{"compound": "Zr2Te", "space_group": "C2/m, No. 12", "method": "r²SCAN+rVV10", "computed Eg (with SOC) [eV]": 0.00}
{"compound": "MgNiPd14", "space_group": "Amm2, No. 38", "method": "r²SCAN + spin-orbit coupling", "spin magnetization [T]": 0.25}
{"compound": "LaVON2", "space_group": "P1", "method": "HSE06", "computed direct band gap [eV]": 1.88, "computed Eg (with SOC) [eV]": 1.84}
{"compound": "CaCe2Br6", "space_group": "C2/m, No. 12", "method": "r²SCAN+rVV10", "computed energy band gap [eV]": 0.47}
{"compound": "Na2ScInBr6", "space_group": "R3, No. 146", "method": "r²SCAN+rVV10", "m* of holes parallel to the (001) plane [m_0]": 2.6, "hole eff. mass (c direction) [m_0]": 5.1}
{"compound": "PrMg(110)/AlP(110) stack", "method": "r²SCAN+rVV10", "shortest interatomic distance across the interface [angstrom]": 2.71, "interface dipole potential step ΔV [eV]": -1.14}
{"compound": "Cs2Ag2USe4", "space_group": "C2/m, No. 12", "method": "r²SCAN+rVV10", "cell volume per atom [Å^3/atom]": 29.6}
{"compound": "Sr3RuO6", "space_group": "P21/c", "method": "r²SCAN", "Ru magnetic moment [μ_B]": 1.09}
{"compound": "Fe5Pb", "space_group": "P-3m1, No. 164", "system": "non-spin-polarized", "method": "mBEEF", "DOS within ~0.2 eV of EF [states/eV per atom]": 1.547, "total energy with respect to the ferromagnetically initialised solution [meV per Fe atom]": 925.9}
{"compound": "aluminate sodalite Cd4Al6O12S", "method": "r²SCAN", "remark": "signs depend on the cell's orientation", "ionic contribution to the electro-optic coefficient r41 [pm/V]": 1.52}
{"compound": "BaMnRuAs2", "space_group": "I-4m2, No. 119", "method": "r²SCAN", "L*": 69, "CIELAB a* (+ red, − green)": 3, "b* value": 1, "CIELAB chroma C*": 3}
{"compound": "Ba12PdAu5", "space_group": "C2/m, No. 12", "method": "r²SCAN+rVV10", "shortest Ba–Pd distance [angstrom]": 3.16, "shortest Ba–Au distance [angstrom]": 3.24}
{"compound": "La2MoO6", "space_group": "I4_1/acd, No. 142", "system": "substitutional F on the O site (F_O), 16e site at (0.24, 0, 0.25), most favorable growth conditions for the defect", "method": "r²SCAN with HSE06 band edges", "remark": "further charges may be stable", "formation energy with the Fermi level at midgap [eV]": -0.94}
{"compound": "YSi2NbO8", "space_group": "I-4m2, No. 119", "method": "GGA-PBEsol", "elastic Debye temperature θD [K]": 676.4}
{"compound": "Sc3Zr3CuTe2", "space_group": "P-62m, No. 189", "method": "r²SCAN", "remark": "metallic, and in good metals electrons carry most of the heat", "bulk/shear modulus ratio": 1.74, "longitudinal acoustic velocity [km s⁻¹]": 5.09, "transverse sound velocity [km s⁻¹]": 2.91, "mean sound velocity vm [km s⁻¹]": 3.23, "Debye temperature [K]": 343, "amorphous limit of the lattice thermal conductivity [W m⁻¹ K⁻¹]": 0.77}
{"compound": "Ca5In2Sb6", "space_group": "Pbam, No. 55", "method": "strained cells' stresses (r²SCAN+rVV10)", "longitudinal modulus CL as entered in AMSET [GPa]": 74}